crystal, symmetry, method, remark, total magnetic moment [μB/formula unit]
MnCoPt, P3m1, PBEsol, another spin order may be lower, 4.39
Al2 Ni7 O10, P-1, r2SCAN+U, -, 6.00